DFT results

Compound, Space group, Functional, Result
CaGd2Te4, P2/m, r²SCAN+rVV10, unit cell volume (Z = 1) 243.1 Å³; volume per atom 34.73 Å³
Zn2SeTe, R3m, DFT-PBEsol, unit-cell volume (hexagonal axes) 301.8 Å³; number of formula units Z 3; volume per atom 25.15 Å³